First-principles data

Within PBEsol+DMFT, tetragonal Ti2Rh (I4/mmm) is found to have an electronic specific heat coefficient of 3.681 mJ/(mol K²). When Ti2Rh (phase not stated) is measured, the Sommerfeld coefficient is 4.74 mJ/(mol K²) (low-temperature specific heat).

Within r2SCAN, CaSe2O5 (Pbcn) is found to have a vibrational entropy at 50 K of 23.2 J/(mol K), a vibrational entropy at 100 K of 64.0 J/(mol K), a vibrational entropy at 200 K of 135.2 J/(mol K), a vibrational entropy at 298 K of 192.0 J/(mol K), a vibrational entropy at 600 K of 311.2 J/(mol K) and a vibrational entropy at 1000 K of 408.0 J/(mol K).

Within PBEsol+DMFT, LiCo2Si (Fm-3m) is found to have an electronic specific heat coefficient of 4.736 mJ/(mol K²).

Within r2SCAN, cubic NiRhCuZn (F-43m) is found to have a distance to the convex hull of 102 meV per atom, a crystal binding energy relative to isolated atoms of 3.98 eV atom⁻¹, a density of states at the Fermi level of 0.74 per eV per atom, a bare Sommerfeld coefficient of 7.00 mJ/(mol K²) and a crystal density of 9.85 g/cm^3.

Within r2SCAN, orthorhombic CaYCuTeS2 (Cmcm) is found to have a vibrational entropy at 50 K of 23.4 J/(mol K), a vibrational entropy at 100 K of 72.6 J/(mol K), a vibrational entropy at 200 K of 153.0 J/(mol K), a vibrational entropy at 298 K of 207.6 J/(mol K), a vibrational entropy at 600 K of 309.0 J/(mol K) and a vibrational entropy at 1000 K of 384.6 J/(mol K).

Within r2SCAN, monoclinic Ni4Zn5Ga (C2/m) is found to have a distance to the convex hull of 59 meV per atom, a crystal binding energy relative to isolated atoms of 3.09 eV atom⁻¹, a density of states at the Fermi level of 0.41 per eV per atom, a bare Sommerfeld coefficient of 9.6 mJ/(mol K²) and a crystal density of 8.05 g/cm^3.

cubic Tl2RhF6 (Fm-3m) was studied in PBEsol+DMFT, where its electronic specific heat coefficient equals 26.046 mJ/(mol K²).

tetragonal IrNi2Cu (P4/mmm) was studied in PBEsol+DMFT, where its electronic specific heat coefficient equals 14.860 mJ/(mol K²).

Within r2SCAN+rVV10, monoclinic Ag4Br3Cl2 (C2/c) is found to have a distance to the convex hull of 22 meV per atom, a crystal binding energy relative to isolated atoms of 2.68 eV atom⁻¹, a density of states at the Fermi level of 0.78 per eV per atom, a bare Sommerfeld coefficient of 16.56 mJ/(mol K²) and a crystal density of 5.75 g/cm^3.

orthorhombic VCoNiRh (Pmmm) was studied in r2SCAN, where its distance to the convex hull equals 13 meV per atom, its crystal binding energy relative to isolated atoms equals 5.12 eV atom⁻¹, its density of states at the Fermi level equals 0.44 per eV per atom, its bare Sommerfeld coefficient equals 4.16 mJ/(mol K²) and its crystal density equals 9.45 g/cm^3.

Within r2SCAN, monoclinic Cu3RuCl2F6 (C2/m) is found to have a distance to the convex hull of 77 meV per atom, a crystal binding energy relative to isolated atoms of 3.62 eV atom⁻¹, a density of states at the Fermi level of 0.47 per eV per atom, a bare Sommerfeld coefficient of 13.2 mJ/(mol K²) and a crystal density of 4.55 g/cm^3.

Within r2SCAN, NdRe2 (P63/mmc) (remark: 4f levels left out) is found to have a distance to the convex hull of 21 meV per atom, a density of states at the Fermi level of 0.75 per eV per atom, a bare Sommerfeld coefficient of 5.31 mJ/(mol K²), a crystal density of 14.72 g/cm^3 and an energy of formation including the spin-orbit interaction of -0.003 eV atom⁻¹.

Within r2SCAN+U, FeV(PO4)2F2 (P-1) is found to have a vibrational entropy at 50 K of 13 J/(mol K), a vibrational entropy at 100 K of 50 J/(mol K), a vibrational entropy at 200 K of 143 J/(mol K), a vibrational entropy at 298 K of 225 J/(mol K), a vibrational entropy at 600 K of 417 J/(mol K) and a vibrational entropy at 1000 K of 581 J/(mol K).

tetragonal CuPtO4 (I41md) was studied in r2SCAN, where its distance to the convex hull equals 61 meV per atom, its crystal binding energy relative to isolated atoms equals 4.00 eV atom⁻¹, its density of states at the Fermi level equals 0.18 per eV per atom, its bare Sommerfeld coefficient equals 2.58 mJ/(mol K²), its crystal density equals 8.71 g/cm^3 and its energy of formation including the spin-orbit interaction equals -0.534 eV atom⁻¹.

Within r2SCAN, monoclinic CuSe2 (C2/m) is found to have a distance to the convex hull of 19 meV per atom, a crystal binding energy relative to isolated atoms of 3.10 eV atom⁻¹, a density of states at the Fermi level of 0.49 per eV per atom, a bare Sommerfeld coefficient of 3.48 mJ/(mol K²) and a crystal density of 5.97 g/cm^3.

Within PBEsol+DMFT, Ba4NiP (P2/m) (on the lattice of Ba4PtP) is found to have an electronic specific heat coefficient of 8.826 mJ/(mol K²).

orthorhombic CuInZrTe3 (Cmcm) was studied in r2SCAN+rVV10, where its distance to the convex hull equals 50 meV per atom, its crystal binding energy relative to isolated atoms equals 4.00 eV atom⁻¹, its density of states at the Fermi level equals 0.04 per eV per atom, its bare Sommerfeld coefficient equals 0.54 mJ/(mol K²), its crystal density equals 6.70 g/cm^3 and its energy of formation including the spin-orbit interaction equals -0.616 eV atom⁻¹.

monoclinic CaCuSnS2 (Pm) was studied in PET-MAD, harmonic, at constant volume, on a structure that the potential relaxed and DFT didn't, where its MLIP harmonic C_V(298 K) equals 117.5 J/(mol K).

orthorhombic Y2NiSe (Cmcm) was studied in r2SCAN, where its distance to the convex hull equals 46 meV per atom, its crystal binding energy relative to isolated atoms equals 5.04 eV atom⁻¹, its density of states at the Fermi level equals 0.76 per eV per atom, its bare Sommerfeld coefficient equals 7.12 mJ/(mol K²) and its crystal density equals 5.89 g/cm^3.

Within r2SCAN, BaPt (P63/mmc) is found to have a vibrational entropy at 50 K of 23.0 J/(mol K), a vibrational entropy at 100 K of 50.4 J/(mol K), a vibrational entropy at 200 K of 83.0 J/(mol K), a vibrational entropy at 298 K of 102.4 J/(mol K), a vibrational entropy at 600 K of 137.2 J/(mol K) and a vibrational entropy at 1000 K of 162.6 J/(mol K).

Within r2SCAN, harmonic, hexagonal SrWSiN4 (P63) is found to have an upper-to-lower edge frequency ratio of the lowest phonon band gap (r2SCAN, 1 if no gap) of 1.03, a zero-point energy (r2SCAN) of 82.1 meV per atom and a DFT (r2SCAN) vibrational entropy at T = 298 K of 136.5 J/(mol K).

monoclinic TiNbSe4 (C2/m) was studied in r2SCAN+rVV10, where its distance to the convex hull equals 28 meV per atom, its crystal binding energy relative to isolated atoms equals 4.88 eV atom⁻¹, its density of states at the Fermi level equals 0.42 per eV per atom, its bare Sommerfeld coefficient equals 6.00 mJ/(mol K²) and its crystal density equals 5.73 g/cm^3.

Within r2SCAN+rVV10, monoclinic RhV3S8 (C2) is found to have a distance to the convex hull of 44 meV per atom, a crystal binding energy relative to isolated atoms of 4.68 eV atom⁻¹, a density of states at the Fermi level of 0.02 per eV per atom, a bare Sommerfeld coefficient of 0.7 mJ/(mol K²) and a crystal density of 3.87 g/cm^3.

trigonal BaMgIn2Ga2 (P-3m1) was studied in r2SCAN, where its distance to the convex hull equals 96 meV per atom, its crystal binding energy relative to isolated atoms equals 2.72 eV atom⁻¹, its density of states at the Fermi level equals 0.50 per eV per atom, its bare Sommerfeld coefficient equals 7.08 mJ/(mol K²) and its crystal density equals 5.62 g/cm^3.